First-principles data

[DFT (PBEsol)] ZnZr2N in No. 166 (remark: without LO-TO splitting): highest zone-center phonon = 526 cm-1
[r2SCAN meta-GGA] PrFeSi2 in No. 63: resistivity times mean free path along worst axis = 40.7 ×10⁻¹⁶ Ω m²
[DFT (PBEsol)] Cs3KRb2O6 in No. 44: volume = 23 Å³/atom
[HSE06 hybrid DFT] NiAg2Sn2 in No. 187: volume = 19 Å³/atom
[r2SCAN meta-GGA] RbScS2 (11-20) in No. 166, film thickness 7.6 Å: surface electron affinity = 2.2 eV
[r2SCAN shifted to the HSE06 gap] double perovskite Cs2KBiF6: onset of direct absorption at 10 per μm = 6.49 eV, direct absorption at 589 nm = 0.00 per μm, efficiency of an ideal solar cell 0.5 μm thick by direct absorption = 0.0 %
[r2SCAN meta-GGA] TaMo3B2C2 in Amm2: shear modulus = 214 GPa, Young's modulus = 528 GPa, Poisson ratio = 0.23, density = 10.1 g/cm³, hydrostatic bulk modulus = 331 GPa, universal anisotropy index = 0.14
[r2SCAN meta-GGA] KSrCaNF2 in No. 160: bulk modulus = 51 GPa
[r2SCAN+rVV10] Mg(BC4N4)2·2H2O in No. 122: bulk over shear modulus = 3.24, longitudinal sound speed = 4.85 km/s, transverse sound speed = 2.27 km/s, mean sound speed = 2.55 km/s, Debye temperature = 317 K, minimum lattice thermal conductivity = 0.91 W/(m K)
[r2SCAN with HSE06 band edges] KPt2S3 in No. 166, Br incorporated on the S sublattice (Br_S), under the most favorable growth conditions for the defect: formation energy with Fermi level at valence band top (charge +1) = 1.14 eV, formation energy with Fermi level at valence band top (charge 0) = 2.34 eV, formation energy with Fermi level at valence band top (charge -1) = 4.17 eV
[r2SCAN meta-GGA] SrCa10Ag3 in No. 225: nearest neighbours (Ca–Ag) = 3.19 Å, nearest neighbours (Sr–Ca) = 3.81 Å
[PBEsol on HSE06 bands] InS in Pnnm, electrons: drift mobility at 300 K (a) = 56 cm²/(V s), drift mobility at 300 K (b) = 160 cm²/(V s), drift mobility at 300 K (c) = 89 cm²/(V s)
[HSE06 hybrid DFT] C15H14FeO4 in No. 9: calculated least direct gap = 4.35 eV, calculated band gap with spin-orbit coupling = 4.32 eV
[r2SCAN+rVV10] ZrTe2(0001) on K3As(0001), lattice match 2: shortest distance across = 3.38 Å, interface dipole = 2.80 eV
[r2SCAN+rVV10] Al2Si4O10(O2) in No. 2: gap slope with pressure = -9.0 meV/GPa, calculated gap slope with log volume = 0.39 eV, calculated least direct gap slope with log volume = 0.41 eV, hydrostatic bulk modulus = 43.4 GPa
[r2SCAN meta-GGA] Y3Mg3Zn2Ga in P-62m: bulk modulus = 60 GPa
[r2SCAN+rVV10 shifted to the HSE06 gap] BiAuSe2 in No. 166: calculated onset above band gap = 0.75 eV, onset of direct absorption at 10 per μm = 2.43 eV, direct absorption at 589 nm = 2.9 per μm, efficiency of an ideal solar cell 0.5 μm thick by direct absorption = 12.3 %
[r2SCAN meta-GGA] ZrRu in contact with BAs(001): interface energy = 0.92 J/m²
[HISS] Sr2MgBi2 (110) in No. 36, film thickness 18.8 Å: surface ionization energy = 3.3 eV
[r2SCAN+SOC] BaLaAuS3 in No. 63, mobile electrons: highest power factor over relaxation time (with a coefficient of at least 100 microvolt per K, 300 K) = 7.4 ×10¹⁰ W/(m K² s)
[DFT-LDA] NaCl-type CsF, uniaxially strained by +0.8% along [001]: electron effective mass = 0.40 m_e
[r2SCAN+rVV10 with HSE06 band edges] bilayer with Sb2Te2Se on top of PtSTe (remark: this method failed a lab check: barrier for holes): hole barrier from the lower sheet into the upper = 0.139 eV
[r2SCAN meta-GGA] tetragonal Al2S3 (001), top layer 2 S, then 2 Al, from the bulk band edges: surface electron affinity = 4.1 eV
[r2SCAN meta-GGA] LaYPt2Ga2 in No. 164: interband ε2 (0.5 eV) = 80, interband ε2 (0.75 eV) = 44, interband ε2 (1 eV) = 27, interband ε2 (1.25 eV) = 22, interband ε2 (1.5 eV) = 18, interband ε2 (2 eV) = 9.6
[r2SCAN meta-GGA] Li2ScHfPd2In2 in P-4m2: formation energy = -0.6 eV/atom
[PET-OMAD-S (machine-learned potential)] HfPtSi in No. 44: lowest optical phonon at the zone centre (negative if imaginary) = 93.84 cm⁻¹
[HSE06+SOC] BaTeSe in No. 44: undoped conductivity over relaxation time (300 K) = 240 ×10¹⁸ per Ω m s, undoped conductivity over relaxation time (600 K) = 240 ×10¹⁸ per Ω m s, undoped conductivity over relaxation time (900 K) = 230 ×10¹⁸ per Ω m s
[r2SCAN meta-GGA] TiTaMoRu in No. 99: calculated band gap = 0.0 eV
[r2SCAN+rVV10] P21/c La2SiO5(010) on Pnma GeS(100): work of separation = 0.59 J/m², shortest distance across = 1.93 Å, interface dipole = -0.66 eV
[r2SCAN meta-GGA] La3Ni2PtAl3 (30-31) in No. 189, ISPIN = 1: surface energy = 1.2 J/m2
[HSE06+SOC] HgP2 in No. 194: undoped carriers of each sign (300 K) = 3.6e+16 per cm³, undoped carriers of each sign (600 K) = 1.6e+18 per cm³, undoped carriers of each sign (900 K) = 8.8e+18 per cm³
[r2SCAN+U] Ca5CoO6 in C2/m: hole mass (at 17° from c) = 2.0 m_e, hole mass (at 17° from the normal to the bc plane) = 4.9 m_e, hole mass (along b) = 6.1 m_e